BaGe₂I₆ (R3̄m, No. 166) was studied in r²SCAN+rVV10, where its cell volume (hexagonal axes, Z = 3) equals 1079 Å³.